Compound, Space group, Functional, Result
hafnium germanate, "P21/c, no. 14", GGA-PBE, unit cell volume (Z = 2) 134.2 Å³; volume per atom 11.18 Å³
TlTaWO6, Ima2, r²SCAN, cell volume V (Z = 4) 564.8 Å³
Sc3Pd2Au, P4/mmm, HSE, cell volume 111.1 Å³; number of atoms in the cell 6
CuAl2-type diiron boride, -, RPBE, unit-cell volume 111.0 Å³; number of atoms in the cell 12; volume per atom 9.250 Å³
Al2GaN3, "P63mc, no. 186", PET-OMat-S (machine-learned potential), cell volume V (Z = 2) 132.0 Å³
CuNdOTe, "P4/nmm, no. 129", GGA-PBE, unit-cell volume 161.3 Å³; number of formula units Z 2; volume per atom 20.16 Å³
BaRhSi2, R-3m, SOGGA11, "unit cell volume (hexagonal axes, Z = 3) 267.4 Å³; volume per atom 22.29 Å³"
GaAlNP, P-6m2, GGA-PBE, cell volume V 63.02 Å³; number of atoms in the cell 4
CVMo, P2/m, r2SCAN+SOC, volume of the conventional unit cell (6 atoms) 69.88 Å³
Ni3Sc2Y, "P4/mmm, no. 123", rev-vdW-DF2, conventional cell volume 99.59 Å³; number of atoms in the cell 6; volume per atom 16.60 Å³
NaKO, "P4/nmm, no. 129", r²SCAN, volume of the unit cell (6 atoms) 97.14 Å³
Zr3RbC2O2, "P63/mmc, no. 194", r²SCAN, volume of the unit cell (Z = 2) 226.9 Å³; volume per atom 14.18 Å³
Ni2BaSi, "R-3m, no. 166", r²SCAN, "cell volume (hexagonal axes, Z = 3) 235.9 Å³"
Ca6S5, "C2/m, no. 12", N12, volume of the conventional unit cell 528.0 Å³; number of formula units Z 2; volume per atom 24.00 Å³
HfVZnGa, F222, HISS, unit cell volume 252.8 Å³; number of formula units Z 4
HgAgNaSiSeTe3, "P1, no. 1", PET-OMAD-S (machine-learned potential), cell volume V (8 atoms) 234.5 Å³
SnAuEr, "P63mc, no. 186", r²SCAN, unit cell volume (Z = 2) 139.9 Å³; volume per atom 23.32 Å³
zincblende copper(I) chloride, "F-43m, no. 216", GFN1-xTB (tight binding), conventional cell volume (Z = 4) 167.1 Å³; volume per atom 20.89 Å³
Ni2CrB3, "Cmcm, no. 63", GGA-PBE, volume of the unit cell (24 atoms) 196.8 Å³
ThZrO4, P2/c, r²SCAN, cell volume V (12 atoms) 163.3 Å³
BaVP2, P4/nmm, PET-OMat-S (machine-learned potential), unit cell volume (Z = 2) 192.7 Å³; volume per atom 24.09 Å³
Zn5Fe2, "C2/m, no. 12", r²SCAN, unit cell volume (Z = 2) 185.4 Å³
W2NbS3Te3, "Cm, no. 8", r2SCAN+D3(BJ)-ATM, conventional cell volume (Z = 2) 413.1 Å³; volume per atom 22.95 Å³
Hf7CrO16, "P1, no. 1", MS2, unit cell volume 266.9 Å³; number of atoms in the cell 24
In3Ga2N5, R3m, PET-OMat-S (machine-learned potential), cell volume V (hexagonal axes) 430.7 Å³; number of atoms in the cell 30; volume per atom 14.36 Å³
rocksalt hafnium nitride, "Fm-3m, no. 225", LDA, cell volume V (8 atoms) 87.91 Å³
CuCo2Sc4, "R-3m, no. 166", GGA-PBEsol, conventional cell volume (hexagonal axes) 353.2 Å³; number of formula units Z 3
In2SeS2, I41md, r2SCAN+rVV10, volume of the conventional unit cell (20 atoms) 603.6 Å³; volume per atom 30.18 Å³
PbAg8, "I4/mmm, no. 139", PET-OMat-S (machine-learned potential), cell volume V 343.5 Å³; number of formula units Z 2
Mg3Y2CuAu, Amm2, HISS+SOC, cell volume V 327.9 Å³; number of formula units Z 2
Al2Fe, "Fddd, no. 70", B3PW91, unit-cell volume (Z = 8) 298.5 Å³
TcCrOF5, "P2/c, no. 13", r2SCAN+U, cell volume (16 atoms) 198.6 Å³